Crystal; Symmetry; Theory; Result
C2H4Ba2F2O6S2; P21/c, monoclinic; HSE06; calculated band gap 7.83 eV
SrLa2IrO6; P21/c, monoclinic; HSE06; sizes of the largest moments within atomic spheres (Ir) 0.53 μB